At the r2SCAN+U level, Tc2NiO6 (P42/mnm) shows a unit cell volume of 189.7 Å³ and a number of atoms in the cell of 18.

At the DFT-PBE level, titania (P3221) shows a unit cell volume of 181.4 Å³ and a number of formula units Z of 3.